Task: estimate the DFT-LDA result for hexagonal Ni3In2Bi in P6/mmm.
Answer: density of states within about 0.2 eV of the Fermi level 0.695 states/eV per atom

Task: estimate the r²SCAN result for tetragonal La2MgRh3Ga4 in P-4m2.
Answer: states at the Fermi level 0.72 per eV per atom

Q: What does r²SCAN give for the (10-2) surface of Na2Si2O5 in P21/c (ending in Na over 2 O)?
A: The outer atoms move out from slab middle (Na) is -0.04 Å.

Task: estimate the r²SCAN result for the (101) orthorhombic BaMg2O3 surface in Immm (outermost layer a half-occupied layer of Ba, subsurface O).
Answer: surface energy 1.17 J/m²